{"formula": "Na3PtSb2", "sg": "Immm, #71", "xc": "r2SCAN+rVV10", "hyperbolic window width [eV]": 0.58, "absorptive part ε2 of the interband dielectric function averaged from 800 to 2500 nm": 3.6}
{"formula": "In2P2Sr", "sg": "P63/mmc, #194", "case": "self-trapped hole (STH)", "xc": "r2SCAN+rVV10", "remark": "no self-trapped carrier was found", "polaron binding energy [eV]": 0.00}
{"formula": "3C-Ag (110)/orthorhombic Ag2BaSnSe4 (010) junction, lattice match 3", "xc": "r2SCAN+rVV10", "remark": "this method failed a lab check: work of separation", "work per unit area to separate the interface into two free surfaces [J/m^2]": 1.01}
{"formula": "Hf3Fe8Zn", "sg": "R3m", "xc": "DFT (r2SCAN)", "first-neighbor distance r(Fe–Fe) [Å]": 2.45, "shortest Hf–Fe distance [Å]": 2.82, "shortest Fe–Zn distance [Å]": 2.84}